Compound	Symmetry	System	Functional	Result
Mn<sub>2</sub>PS<sub>6</sub>	P-31m, no. 162	at 300 K	r²SCAN+rVV10	median speed (heat carriers along the worst direction) 1.7 km/s; median lifetime (heat carriers along the worst direction) 41 ps
niobium trisulphide-HP	P2<sub>1</sub>/m, no. 11	at 600 K	r²SCAN+rVV10	median speed (heat carriers along the best direction) 2.5 km/s; median lifetime (heat carriers along the best direction) 4.7 ps
TaON (tantalum oxide nitride)	I4<sub>1</sub>md, no. 109	at 600 K	DFT-r2SCAN	median speed (heat carriers along the worst direction) 2.2 km/s; median lifetime (heat carriers along the worst direction) 25 ps
NiBi<sub>2</sub>O<sub>6</sub>	Pnnm, no. 58	at 300 K	r²SCAN+U	median speed (heat carriers along the worst direction) 1.8 km/s; median lifetime (heat carriers along the worst direction) 32 ps
SmOBr	P4/nmm	at 300 K	r²SCAN+rVV10	median speed (heat carriers along the worst direction) 1.0 km/s; median lifetime (heat carriers along the worst direction) 7.0 ps
LiRbO	Pnma, no. 62	at 300 K	DFT-r2SCAN	median speed (heat carriers along the best direction) 3.1 km/s; median lifetime (heat carriers along the best direction) 0.80 ps
MnB<sub>2</sub>O<sub>4</sub>	C2/c, no. 15	at 300 K	r²SCAN+U	median speed (heat carriers along the worst direction) 2.6 km/s; median lifetime (heat carriers along the worst direction) 6.2 ps
CuC<sub>4</sub>N<sub>2</sub>H<sub>4</sub>Cl<sub>2</sub>	C2/m, no. 12	at 300 K	r²SCAN+rVV10	median speed (heat carriers) 2.3 km/s; median lifetime (heat carriers) 3.7 ps